Calculated properties

AgB2F8 [C2/m, monoclinic] by r2SCAN+rVV10 => E_exf 22.5 meV/Å², layer exfoliation energy (ΔE_exf) 53 meV per atom, ionisation energy I of the free-standing layer 10.35 eV, electron affinity EEA of the free-standing monolayer 9.26 eV, single-layer total magnetization 1 μB per formula unit
BiSe3Si [R-3, rhombohedral] by r2SCAN+rVV10 => E_exf 15.9 meV/Å²